{"compound": "Cd5ZnSSe5", "space_group": "R3", "method": "Stillinger-Weber (force field)", "conventional cell volume (hexagonal axes) [Å³]": 948.0, "number of formula units Z": 3, "volume per atom [Å³]": 26.33}
{"compound": "orthorhombic Ge2ON2", "space_group": "#36", "method": "r2SCAN+rVV10", "unit cell volume [Å³]": 272.2, "number of atoms in the cell": 20, "volume per atom [Å³]": 13.61}
{"compound": "rhombohedral Pt2CuIn4", "space_group": "#166", "method": "PET-OMAD-S (machine-learned potential)", "unit cell volume (hexagonal axes, Z = 3) [Å³]": 429.6}
{"compound": "orthorhombic LiSc4Ge4", "space_group": "#62", "method": "DFT (r2SCAN)", "unit cell volume (Z = 4) [Å³]": 680.0}
{"compound": "rhombohedral Pb2TeI2", "space_group": "#166", "method": "DFT (LDA)", "volume of the unit cell (hexagonal axes, Z = 3) [Å³]": 545.7}
{"compound": "CrW2Te2Se4", "space_group": "Pc", "method": "r2SCAN+rVV10", "unit cell volume (Z = 2) [Å³]": 400.5}
{"compound": "tetragonal HfTe4", "space_group": "#124", "method": "r2SCAN+SOC", "unit cell volume [Å³]": 323.7, "number of formula units Z": 2, "volume per atom [Å³]": 32.37}
{"compound": "tetragonal YNbO4", "space_group": "#88", "method": "MACE-MPA-0+D3(BJ) (machine-learned potential)", "conventional cell volume [Å³]": 304.6, "number of formula units Z": 4}
{"compound": "hcp Ag", "space_group": "#194", "method": "DFT-PBE", "unit-cell volume [Å³]": 35.83, "number of atoms in the cell": 2}
{"compound": "triclinic C30H15IN9", "space_group": "#1", "method": "vdW-DF2", "unit-cell volume [Å³]": 687.3, "number of atoms in the cell": 55, "volume per atom [Å³]": 12.50}
{"compound": "hexagonal Sn2CGe", "space_group": "#186", "method": "DFT (LDA)", "cell volume V (Z = 2) [Å³]": 166.4}
{"compound": "monoclinic Nb3AsP2", "space_group": "#8", "method": "MACE-MPA-0 (machine-learned potential)", "volume of the unit cell [Å³]": 387.7, "number of formula units Z": 4, "volume per atom [Å³]": 16.16}